First-principles data

With DFT-r2SCAN, we obtain for Li15SnSb2 [P-3m1] a ρ of 2.41 g/cm^3, a decomposition energy ΔE_d (compound minus competing phases) of 19 meV/atom, an E_coh per atom of 2.19 eV per atom and a density of states at the Fermi level of 0.15 per eV per atom.
Calculations on Li3TcO4 [Cmmm] with DFT-r2SCAN yield a ρ of 4.35 g/cm^3 and an E_coh per atom of 4.76 eV per atom.
With r²SCAN+D4, we obtain for LiGaS2 [Pna21] a ρ of 2.96 g/cm^3 and a decomposition energy ΔE_d (compound minus competing phases) of -115 meV/atom. Experimentally, LiGaS2 (Pna21) has a density of 2.94 g/cm³ (calculated X-ray density).
With DFT-r2SCAN, we obtain for Be2SiS4 [I-42m] a ρ of 2.42 g/cm^3, a decomposition energy ΔE_d (compound minus competing phases) of 42 meV/atom and an E_coh per atom of 4.42 eV per atom.